Simulation summary

| formula | space group | theory | vibrational contribution to the entropy at 50 K [J/(mol K)] | vibrational contribution to the entropy at 100 K [J/(mol K)] | vibrational contribution to the entropy at 200 K [J/(mol K)] | vibrational contribution to the entropy at 298 K [J/(mol K)] | vibrational contribution to the entropy at 600 K [J/(mol K)] | vibrational contribution to the entropy at 1000 K [J/(mol K)] |
|---|---|---|---|---|---|---|---|---|
| monoclinic Ba<sub>5</sub>CaTe<sub>6</sub> (barium calcium telluride) | C2/m | r²SCAN+rVV10 | 116 | 272 | 466 | 582 | 790 | 942 |
| trigonal TiSnNbO<sub>6</sub> (titanium tin niobium oxide) | P-31c | r²SCAN+U | 7.2 | 33.3 | 99.9 | 162.0 | 297.9 | 407.7 |
| Mg3Pt2Al | Fd-3m | DFT-r2SCAN | 18.0 | 58.8 | 132.6 | 185.4 | 285.0 | 360.6 |
| hexagonal Ba<sub>3</sub>ZnTiWO<sub>9</sub> | P6<sub>3</sub>mc | DFT-r2SCAN | 36 | 114 | 256 | 369 | 600 | 783 |